Formula & Symmetry & Case & Method & Result \\
\hline
Ni$_{20}$Mg$_{3}$B$_{6}$ & Fm$\bar{3}$m & neutral $\mathrm{Vac_{Ni}}$, site 32f at 0.39 0.39 0.39, Ni-rich & r²SCAN & formation energy without structural relaxation 1.88 eV; change in net magnetic moment 0.0 μ_B \\
Pt$_{2}$YB & P6$_{2}$22 & neutral $\mathrm{Vac_{Y}}$, Y-rich & r²SCAN & formation energy without structural relaxation 4.89 eV; change in net magnetic moment 0.0 μ_B \\
YRuGa3 & Pm-3m & neutral Ru vacancy, Ru-rich & r²SCAN & formation energy without structural relaxation 2.33 eV; change in net magnetic moment 0.0 μ_B \\
BaSnF6 & R-3 & neutral Ba vacancy, Ba-rich & r²SCAN & formation energy without structural relaxation 16.73 eV; change in net magnetic moment 2 μ_B \\
CuAg$_{2}$PS$_{4}$ & I$\bar{4}$ & neutral $\mathrm{Vac_{P}}$, P-rich & r²SCAN & formation energy without structural relaxation 5.34 eV; change in net magnetic moment 1 μ_B \\
MnLa$_{2}$BaS$_{5}$ & I4/mcm & neutral $\mathrm{Vac_{La}}$, La-rich & r²SCAN & formation energy without structural relaxation 9.01 eV \\
S phase (Al$_{2}$CuMg) & - & neutral $\mathrm{Vac_{Al}}$, Al-rich & r²SCAN & formation energy without structural relaxation 1.76 eV; change in net magnetic moment 0.0 μ_B \\
ScSrSi$_{4}$N$_{7}$ & P6$_{3}$mc & neutral $\mathrm{Vac_{Sr}}$, Sr-rich & r²SCAN & formation energy without structural relaxation 7.97 eV; change in net magnetic moment 0.0 μ_B \\